First-principles data

With optB86b-vdW, we obtain for intermetallic Ru3PtCu2Al6 (I4mm, #107) (remark: doubtful: it includes the strain energy of another functional's geometry) a formation enthalpy of -0.6 eV atom⁻¹. With DFT (r2SCAN), we obtain for intermetallic NiPt3Al2 (Cmmm, #65) an elastic tensor component C44 of 44.2 GPa, an elastic tensor component C55 of 118 GPa and an elastic tensor component C66 of 138 GPa.